Computed values

- CSi3 (P3m1): PBEsol unit cell volume (Z = 2) 116.5 Å³
- Cs<sub>3</sub>BrI<sub>2</sub> (No. 65): PBEsol conventional cell volume 522.3 Å³, number of formula units Z 2
- K<sub>2</sub>NaMoF<sub>6</sub> (No. 225): PBE unit cell volume (Z = 4) 646.4 Å³, volume per atom 16.16 Å³
- Ag<sub>4</sub>ZnAl<sub>3</sub> (No. 139): r²SCAN unit cell volume 258.1 Å³, number of atoms in the cell 16
- Ga2O3 (Ia-3): PET-OMAD-S (machine-learned potential) cell volume 802.6 Å³, number of formula units Z 16, volume per atom 10.03 Å³
- Ti<sub>3</sub>Ni<sub>2</sub>In (No. 123): PET-OMat-S (machine-learned potential) unit-cell volume 93.16 Å³, number of atoms in the cell 6, volume per atom 15.53 Å³
- β-germanium(IV) nitride: PBEsol conventional cell volume 175.8 Å³, number of atoms in the cell 14
- FeCoSi (No. 164): r2SCAN+rVV10 unit cell volume 63.66 Å³, number of formula units Z 2, volume per atom 10.61 Å³
- LiAcIrO5 (C2/c): r²SCAN volume of the unit cell (Z = 4) 409.9 Å³
- LaVO<sub>4</sub> (lanthanum orthovanadate) (No. 180): r²SCAN unit cell volume (Z = 3) 321.8 Å³, volume per atom 17.88 Å³
- Ca<sub>4</sub>PBiO (No. 107): PBE volume of the conventional unit cell 346.8 Å³, number of formula units Z 2, volume per atom 24.77 Å³
- SrMgZn2F8 (Cmmm): PET-MAD-S 1.6+D3(BJ) (machine-learned potential) cell volume V 309.9 Å³, number of formula units Z 2
- Cu3Cd6In3Sn2S14 (P1): r2SCAN+rVV10 volume of the unit cell 1334 Å³, number of atoms in the cell 56
- Sc<sub>5</sub>In<sub>3</sub> (No. 193): MACE-MPA-0 (machine-learned potential) unit cell volume 383.3 Å³, number of formula units Z 2, volume per atom 23.96 Å³
- Ge<sub>5</sub>Si<sub>4</sub>C<sub>3</sub> (No. 8): PBE conventional cell volume 391.1 Å³, number of formula units Z 2
- CsKPtF<sub>6</sub> (No. 216): PBE unit cell volume 730.5 Å³, number of formula units Z 4, volume per atom 20.29 Å³
- FePt<sub>4</sub>Pd<sub>3</sub> (No. 139): EAM (force field) cell volume V 228.7 Å³, number of atoms in the cell 16, volume per atom 14.30 Å³
- BaCu<sub>2</sub>SnSeS<sub>3</sub> (No. 40): r²SCAN unit cell volume 781.4 Å³, number of atoms in the cell 32, volume per atom 24.42 Å³
- SnSbTe (No. 166): r2SCAN+rVV10 unit cell volume (hexagonal axes) 619.6 Å³, number of formula units Z 6, volume per atom 34.42 Å³
- ZnBe<sub>3</sub>Te<sub>4</sub> (No. 31): r²SCAN unit cell volume 384.3 Å³, number of formula units Z 2
- Hf<sub>3</sub>TaO<sub>7</sub>N (No. 1): r²SCAN unit cell volume 136.4 Å³, number of formula units Z 1
- Al<sub>2</sub>PSbO<sub>8</sub> (No. 65): PBEsol volume of the conventional unit cell (24 atoms) 219.4 Å³, volume per atom 9.141 Å³
- NbCo<sub>2</sub> (No. 63): r²SCAN (remark: doubtful) cell volume V (Z = 8) 314.1 Å³, volume per atom 13.09 Å³
- K<sub>2</sub>Ba<sub>10</sub>Ca<sub>2</sub>Ni<sub>7</sub>O<sub>27</sub> (No. 5): r²SCAN unit cell volume (96 atoms) 1400 Å³